First-principles data

Calculations on Ti<sub>3</sub>Ni<sub>4</sub>Zn<sub>2</sub> (P-3m1) with r²SCAN yield a states at the Fermi level per eV per atom of its element (Ti 3d) of 0.98, a states at the Fermi level per eV per atom of its element (Ni 3d) of 0.59 and a states at the Fermi level per eV per atom of its element (Zn 3d) of 0.011.
Calculations on Y3Ta2N6 (I4/mmm) with r²SCAN yield a states at the Fermi level per eV per atom of its element (Y 4d) of 0.13, a states at the Fermi level per eV per atom of its element (Ta 5d) of 0.24 and a states at the Fermi level per eV per atom of its element (N 2p) of 0.037.
Calculations on CrCoAlB<sub>2</sub> (Amm2) with r²SCAN yield a states at the Fermi level per eV per atom of its element (Cr 3d) of 0.49, a states at the Fermi level per eV per atom of its element (Co 3d) of 0.43, a states at the Fermi level per eV per atom of its element (Al 3p) of 0.063 and a states at the Fermi level per eV per atom of its element (B 2p) of 0.069.
With r²SCAN, we obtain for NdOsSi3 (I4mm) a states at the Fermi level per eV per atom of its element (Nd 5d) of 0.27, a states at the Fermi level per eV per atom of its element (Os 5d) of 0.50 and a states at the Fermi level per eV per atom of its element (Si 3p) of 0.20.
Calculations on CaLaPd<sub>2</sub>Al<sub>4</sub> (Amm2) with r²SCAN yield a states at the Fermi level per eV per atom of its element (Ca 3d) of 0.40, a states at the Fermi level per eV per atom of its element (La 5d) of 1.17, a states at the Fermi level per eV per atom of its element (La 4f) of 0.070, a states at the Fermi level per eV per atom of its element (Pd 4d) of 0.14 and a states at the Fermi level per eV per atom of its element (Al 3p) of 0.49.
Calculations on Y<sub>8</sub>NiSe<sub>4</sub>S<sub>3</sub> (R-3m) with r²SCAN yield a states at the Fermi level per eV per atom of its element (Y 4d) of 0.51, a states at the Fermi level per eV per atom of its element (Ni 3d) of 0.10, a states at the Fermi level per eV per atom of its element (Se 4p) of 0.074 and a states at the Fermi level per eV per atom of its element (S 3p) of 0.040.
With r²SCAN, we obtain for BaAg3 (Pnma) a states at the Fermi level per eV per atom of its element (Ba 5d) of 0.55 and a states at the Fermi level per eV per atom of its element (Ag 4d) of 0.028.
Calculations on Pt3Ag5 (C2/m) with r²SCAN yield a states at the Fermi level per eV per atom of its element (Pt 5d) of 1.05 and a states at the Fermi level per eV per atom of its element (Ag 4d) of 0.050.
With r²SCAN, we obtain for Fe<sub>5</sub>Co<sub>6</sub>Rh (Cmmm) a states at the Fermi level per eV per atom of its element (Fe 3d) of 0.39, a states at the Fermi level per eV per atom of its element (Co 3d) of 0.37 and a states at the Fermi level per eV per atom of its element (Rh 4d) of 1.06.
Calculations on RhCu<sub>2</sub>Zn (I-4m2) with r²SCAN yield a states at the Fermi level per eV per atom of its element (Rh 4d) of 0.62, a states at the Fermi level per eV per atom of its element (Cu 3d) of 0.11 and a states at the Fermi level per eV per atom of its element (Zn 3d) of 0.013.
Calculations on Bi<sub>2</sub>Ge<sub>3</sub>Te<sub>6</sub> (R3m) with r2SCAN+rVV10 yield a states at the Fermi level per eV per atom of its element (Bi 6s) of 0.001, a states at the Fermi level per eV per atom of its element (Bi 6p) of 0.20, a states at the Fermi level per eV per atom of its element (Ge 4s) of 0.012, a states at the Fermi level per eV per atom of its element (Ge 4p) of 0.054, a states at the Fermi level per eV per atom of its element (Te 5s) of 0.016 and a states at the Fermi level per eV per atom of its element (Te 5p) of 0.052.
With r2SCAN+rVV10, we obtain for La<sub>8</sub>As<sub>3</sub>TeSe<sub>4</sub> (R-3m) a states at the Fermi level per eV per atom of its element (La 5d) of 0.55, a states at the Fermi level per eV per atom of its element (La 4f) of 0.10, a states at the Fermi level per eV per atom of its element (As 4s) of 0.001, a states at the Fermi level per eV per atom of its element (As 4p) of 0.060, a states at the Fermi level per eV per atom of its element (Te 5s) of 0.001 and a states at the Fermi level per eV per atom of its element (Te 5p) of 0.065.
Calculations on Au<sub>5</sub>Al<sub>2</sub>Bi (Immm) with r²SCAN yield a states at the Fermi level per eV per atom of its element (Au 5d) of 0.092, a states at the Fermi level per eV per atom of its element (Al 3p) of 0.36, a states at the Fermi level per eV per atom of its element (Bi 6s) of 0.030 and a states at the Fermi level per eV per atom of its element (Bi 6p) of 0.76.
Calculations on MoCoNi4 (C2/m) with r²SCAN yield a states at the Fermi level per eV per atom of its element (Mo 4d) of 0.69, a states at the Fermi level per eV per atom of its element (Co 3d) of 0.85 and a states at the Fermi level per eV per atom of its element (Ni 3d) of 0.52.
Calculations on CrB-type HfAl (Cmcm) with r²SCAN yield a states at the Fermi level per eV per atom of its element (Hf 5d) of 0.79 and a states at the Fermi level per eV per atom of its element (Al 3p) of 0.16.
Calculations on Ti<sub>3</sub>Rh<sub>4</sub>Cu (R-3m) with r²SCAN yield a states at the Fermi level per eV per atom of its element (Ti 3d) of 0.81, a states at the Fermi level per eV per atom of its element (Rh 4d) of 0.50 and a states at the Fermi level per eV per atom of its element (Cu 3d) of 0.060.
With r²SCAN, we obtain for Y2Pd3Ag2 (C2/m) a states at the Fermi level per eV per atom of its element (Y 4d) of 0.71, a states at the Fermi level per eV per atom of its element (Pd 4d) of 0.18 and a states at the Fermi level per eV per atom of its element (Ag 4d) of 0.051.
Calculations on Sc<sub>2</sub>GaAs (Cmcm) with r²SCAN yield a states at the Fermi level per eV per atom of its element (Sc 3d) of 0.68, a states at the Fermi level per eV per atom of its element (Ga 4s) of 0.013, a states at the Fermi level per eV per atom of its element (Ga 4p) of 0.23, a states at the Fermi level per eV per atom of its element (As 4s) of 0.001 and a states at the Fermi level per eV per atom of its element (As 4p) of 0.045.
With r²SCAN, we obtain for Zr<sub>5</sub>IrZn<sub>4</sub> (P4/mmm) a states at the Fermi level per eV per atom of its element (Zr 4d) of 0.57, a states at the Fermi level per eV per atom of its element (Ir 5d) of 0.54 and a states at the Fermi level per eV per atom of its element (Zn 3d) of 0.008.
With r²SCAN, we obtain for SrPt<sub>3</sub>Sn<sub>2</sub> (P6/mmm) a states at the Fermi level per eV per atom of its element (Sr 4d) of 0.50, a states at the Fermi level per eV per atom of its element (Pt 5d) of 0.68, a states at the Fermi level per eV per atom of its element (Sn 5s) of 0.091 and a states at the Fermi level per eV per atom of its element (Sn 5p) of 0.55.
Calculations on Fe<sub>6</sub>Ga (R-3m) with r²SCAN yield a states at the Fermi level per eV per atom of its element (Fe 3d) of 0.40, a states at the Fermi level per eV per atom of its element (Ga 4s) of 0.044 and a states at the Fermi level per eV per atom of its element (Ga 4p) of 0.23.
With r²SCAN, we obtain for Cu<sub>3</sub>OF<sub>5</sub> (P-1) a states at the Fermi level per eV per atom of its element (Cu 3d) of 0.18, a states at the Fermi level per eV per atom of its element (O 2p) of 0.60 and a states at the Fermi level per eV per atom of its element (F 2p) of 0.026.
Calculations on ScZr<sub>3</sub>Zn<sub>8</sub> (P3m1) with r²SCAN yield a states at the Fermi level per eV per atom of its element (Sc 3d) of 1.10, a states at the Fermi level per eV per atom of its element (Zr 4d) of 1.08 and a states at the Fermi level per eV per atom of its element (Zn 3d) of 0.014.
With r²SCAN, we obtain for La12Ru3In2 (I4/mmm) a states at the Fermi level per eV per atom of its element (La 5d) of 1.01, a states at the Fermi level per eV per atom of its element (La 4f) of 0.10, a states at the Fermi level per eV per atom of its element (Ru 4d) of 0.60, a states at the Fermi level per eV per atom of its element (In 5s) of 0.032 and a states at the Fermi level per eV per atom of its element (In 5p) of 0.51.
Calculations on Pt<sub>2</sub>CuGe (P4/mmm) with r²SCAN yield a states at the Fermi level per eV per atom of its element (Pt 5d) of 0.25, a states at the Fermi level per eV per atom of its element (Cu 3d) of 0.18, a states at the Fermi level per eV per atom of its element (Ge 4s) of 0.056 and a states at the Fermi level per eV per atom of its element (Ge 4p) of 0.38.
Calculations on MgPtZn (Imma) with r²SCAN yield a states at the Fermi level per eV per atom of its element (Pt 5d) of 0.17 and a states at the Fermi level per eV per atom of its element (Zn 3d) of 0.010.
Calculations on YScRh<sub>2</sub>Ga<sub>4</sub> (Amm2) with r²SCAN yield a states at the Fermi level per eV per atom of its element (Y 4d) of 0.75, a states at the Fermi level per eV per atom of its element (Sc 3d) of 0.90, a states at the Fermi level per eV per atom of its element (Rh 4d) of 0.50, a states at the Fermi level per eV per atom of its element (Ga 4s) of 0.043 and a states at the Fermi level per eV per atom of its element (Ga 4p) of 0.42.
With r²SCAN, we obtain for Sc<sub>6</sub>RhAl<sub>5</sub> (Cmmm) a states at the Fermi level per eV per atom of its element (Sc 3d) of 0.44, a states at the Fermi level per eV per atom of its element (Rh 4d) of 0.43 and a states at the Fermi level per eV per atom of its element (Al 3p) of 0.12.
With r2SCAN+U, we obtain for Pu<sub>3</sub>F<sub>8</sub> (Pm-3m) a states at the Fermi level per eV per atom of its element (Pu 6d) of 0.039, a states at the Fermi level per eV per atom of its element (Pu 5f) of 2.66 and a states at the Fermi level per eV per atom of its element (F 2p) of 0.017.
With r²SCAN, we obtain for Ti<sub>3</sub>NiO (Cmcm) a states at the Fermi level per eV per atom of its element (Ti 3d) of 0.89, a states at the Fermi level per eV per atom of its element (Ni 3d) of 0.56 and a states at the Fermi level per eV per atom of its element (O 2p) of 0.035.
Calculations on Mg<sub>6</sub>Cu<sub>2</sub>Ag (Immm) with r²SCAN yield a states at the Fermi level per eV per atom of its element (Cu 3d) of 0.041 and a states at the Fermi level per eV per atom of its element (Ag 4d) of 0.021.
Calculations on Ca<sub>2</sub>RhPtZn (Imm2) with r²SCAN yield a states at the Fermi level per eV per atom of its element (Ca 3d) of 0.20, a states at the Fermi level per eV per atom of its element (Rh 4d) of 0.39, a states at the Fermi level per eV per atom of its element (Pt 5d) of 0.15 and a states at the Fermi level per eV per atom of its element (Zn 3d) of 0.012.